Simulation summary

* thallium ejected from its lattice site in GaSb under an applied strain of +1%: DFT (PBEsol) Frenkel pair formation energy 2.95 eV, relaxation volume of the defect pair -8.72 Å³